| Formula | Symmetry | Method | Result |
|---|---|---|---|
| Ag4Au4Te | I4/mmm | DFT-r2SCAN | unscreened plasma energy of free electrons 5.35 eV; least unscreened plasma energy over polarisations 5.03 eV; plasmonic quality −ε1/ε2 at 633 nm 0.56; sunlight absorbed by an opaque piece 33 %; daylight through a 10 nm film 26 %; width of hyperbolic range 0.00 eV |
| Sc-Pd-In compound Sc₃Pd₄In₂ | P3̄m1, No. 164 | DFT-r2SCAN | unscreened plasma energy of free electrons 3.15 eV; least unscreened plasma energy over polarisations 2.47 eV; lowest plasmon 11.98 eV; plasmonic quality −ε1/ε2 at 633 nm 0.26; sunlight absorbed by an opaque piece 43 %; daylight through a 10 nm film 43 % |